Calculated properties

DFT (r2SCAN) predicts that ErOs₂ (No. 194) has a nearest neighbours (Os–Os) of 2.55 Å and a nearest neighbours (Er–Os) of 3.09 Å.
r2SCAN+U predicts that brownmillerite Ca₂FeGaO₅(010) (a half layer of O termination above Fe, from the bulk band edges) has a surface ionization energy of 5.55 eV.
DFT (r2SCAN) gives Ni₃AlB (No. 194) a reflectance (450 nm) of 41 %, a reflectance (550 nm) of 33 %, a reflectance (633 nm) of 47 % and a reflectance (650 nm) of 50 %.
DFT (r2SCAN) gives Li₃CaCrN₃ (No. 148) an energy above hull of 1 meV/atom, a cohesive energy of 3.94 eV/atom and a density of 2.98 g/cm³.
r2SCAN+rVV10 predicts that ordered Hf₀.₂₅Zr₀.₇₅S₂ (No. 166) has a calculated layer band gap of 1.50 eV and a calculated layer band gap with spin-orbit coupling of 1.46 eV.
GW (G₀W₀@r2SCAN) predicts that Al4B2N2As3P (P1) has an onset of strong absorption (10 per μm) of 3.241 eV, a reflectance at 589 nm of 25.93 %, a refractive index at 589 nm of 3.074, an extinction coefficient at 589 nm of 0.046, a refractive index at 193 nm of 2.658 and an extinction coefficient at 193 nm of 2.633.
r2SCAN+rVV10 with HSE06 band edges predicts that a Fm-3m NbN(100)/Fm-3m K₂Te(111) stack (remark: this method failed a lab check: a barrier's change between two metals on one substrate) has an electron barrier of 0.757 eV and a hole barrier of 2.02 eV.
HSE06+SOC gives electrons in PbZrO4 (I41md) a Seebeck coefficient at 300 K (doping 1e+18 per cm³) of -341 μV/K, a Seebeck coefficient at 300 K (doping 1e+19 per cm³) of -158 μV/K and a Seebeck coefficient at 300 K (doping 1e+20 per cm³) of -44 μV/K.
DFT (r2SCAN) gives AmTaO₂N (No. 40) a sizes of spin moments (with spin-orbit coupling, Am) of 5.85 μB.
rMS-RPBEl predicts that Ti2InC (P63/mmc) has a density of states within about 0.2 eV of the Fermi level of 0.298 states/eV per atom.
DFT (r2SCAN) predicts that La2CuZn3Al4 (P-4m2) has a mean Bader charge (La) of 1.43 e, a mean Bader charge (Cu) of -1.31 e, a mean Bader charge (Zn) of -1.42 e and a mean Bader charge (Al) of 0.68 e.
r2SCAN+rVV10 gives Ia-3 Gd₂O₃(110) with a F-43m InAs(110) overlayer a work of separation of 0.670 J/m², a shortest distance across of 2.16 Å and an interface dipole of 1.78 eV.
DFT (r2SCAN) gives La₃Au₂Zn₄ (No. 12) a bulk modulus of 67 GPa.
DFT (r2SCAN) predicts that TiNiPd₃ (No. 12) has a mean Bader charge (Ti) of 1.52 e, a mean Bader charge (Ni) of -0.19 e and a mean Bader charge (Pd) of -0.44 e.
r2SCAN+rVV10 gives CdIn₂I₂Cl₂ (No. 12) a formation energy of -0.87 eV/atom.
DFT (r2SCAN) gives Er₂Mn₂Fe₁₅ (No. 194) (remark: 4f moments left out; the magnetic order is undecided) a largest atomic moment of 3.49 μB, a magnetisation of 1.98 T and a size of the spin polarisation at Fermi level of 60 %.